| Crystal | Symmetry | Theory | Result |
|---|---|---|---|
| NiCo$_2$Rh | Pmm2 | PET-OMat-S (machine-learned potential) | volume of the unit cell (4 atoms) 47.21 Å³ |
| Mo5Ag3 | Cmm2 | DFT-r2SCAN | unit-cell volume (Z = 2) 258.9 Å³ |
| TiWZrN$_2$ | Cc | MACE-MPA-0 (machine-learned potential) | conventional cell volume 244.3 Å³; number of atoms in the cell 20 |
| Ti$_2$RuHfN$_4$ | P4mm | DFT-PBEsol | unit cell volume 79.97 Å³; number of atoms in the cell 8; volume per atom 9.996 Å³ |
| Al$_4$Pd$_3$Ag$_3$La$_2$ | Amm2 | DFT-r2SCAN | volume of the conventional unit cell 462.6 Å³; number of atoms in the cell 24; volume per atom 19.27 Å³ |
| Mn$_2$ZnSe$_4$ | Fd$\bar{3}$m | DFT-PBE | unit cell volume (56 atoms) 1220 Å³ |
| sulvanite Cu3NbSe4 | P-43m | HSEsol | cell volume V 179.4 Å³; number of atoms in the cell 8 |
| schiavinatoite (BNbO$_4$) | - | SevenNet-0 (machine-learned potential) | volume of the unit cell (Z = 4) 221.3 Å³; volume per atom 9.222 Å³ |